Simulation summary

tetragonal GeHf2O2 [I4/mmm] / r²SCAN / unit cell volume (Z = 2) 142.8 Å³